Computed values

Zn7Mn in Fm-3m, cubic / r²SCAN / magnetic moment: 0.00 μB/formula unit